V2ZnMgF10 (C2) / GGA-PBEsol (remark: another spin order may be lower) / net moment per formula unit: 4.00 μB